crystal, symmetry, theory, result
Co1 Mn1 Ni1 Pd1, Pmmm, DFT-PBEsol, volume of the unit cell 47.87 Å³; number of formula units Z 1
Cu2 O2 Pb1, C2/c, r2SCAN+D4, volume of the unit cell (20 atoms) 295.2 Å³
TlPb2Nb3O10, Pmc21, DFT-r2SCAN, volume of the unit cell (Z = 2) 480.3 Å³
Cu4 Ni4 Zn1, I4/mmm, DFT-PBEsol, volume of the unit cell 197.7 Å³; number of atoms in the cell 18; volume per atom 10.99 Å³
Pd2 Se3, Pmmn, r2SCAN+rVV10, volume of the unit cell 237.2 Å³; number of formula units Z 2
Mo2 V7, C2/m, DFT-PBEsol, volume of the unit cell 242.3 Å³; number of formula units Z 2
Al1 Ni4 Zn1 Zr2, P-3m1, optB88-vdW, volume of the unit cell (Z = 1) 117.0 Å³; volume per atom 14.63 Å³
Au2 Cu1 In1, P4/mmm, DFT-r2SCAN, volume of the unit cell 67.95 Å³; number of formula units Z 1
F2 O1 Ti1, P4mm, r2SCAN+rVV10, volume of the unit cell (Z = 1) 56.60 Å³
K1 La1 Te2, R-3m, r2SCAN+rVV10, "volume of the unit cell (hexagonal axes, Z = 3) 460.4 Å³"
Li3PS4, I-42m, MS0, volume of the unit cell (16 atoms) 306.7 Å³
monoclinic Ga2S3, Cc, BEEF-vdW, volume of the unit cell (Z = 4) 459.0 Å³; volume per atom 22.95 Å³
MgGa2C2, P-3m1, DFT-r2SCAN, volume of the unit cell 264.6 Å³; number of formula units Z 3
ordered BeSiAs1.5P0.5, C2, DFT-r2SCAN, volume of the unit cell (16 atoms) 293.9 Å³
Heusler Ni2MnSb, Fm-3m, DFT-PBE, volume of the unit cell 222.9 Å³; number of formula units Z 4
ordered PbS0.8Se0.2, C2/m, DFT-r2SCAN, volume of the unit cell (20 atoms) 544.2 Å³; volume per atom 27.21 Å³
Br4 Fr1 K1 Mn1, P21/m, r2SCAN+U+rVV10, volume of the unit cell (Z = 2) 498.4 Å³; volume per atom 35.60 Å³
B1 Ca1 Ru1, P4/nmm, vdW-DF3-opt2, volume of the unit cell 124.5 Å³; number of formula units Z 2
Ge4 Mn6 Sc1 Sn2, P6/mmm, DFT-r2SCAN, volume of the unit cell (Z = 1) 197.7 Å³
Pb2LaTaO6, R-3, MACE-MPA-0 (machine-learned potential), volume of the unit cell (hexagonal axes) 479.4 Å³; number of atoms in the cell 30
Ta2 Ti1 W8, C2/m, EAM (force field), volume of the unit cell (Z = 2) 359.6 Å³; volume per atom 16.35 Å³
ordered Hf0.5Zr0.5O2, P-4m2, AM05, volume of the unit cell 66.36 Å³; number of atoms in the cell 6
La2 Mg1 O6 V1, P21/c, r2SCAN+U, volume of the unit cell 239.6 Å³; number of atoms in the cell 20
S1 Se5 Sn6, C2/m, r2SCAN+rVV10, volume of the unit cell (Z = 2) 633.1 Å³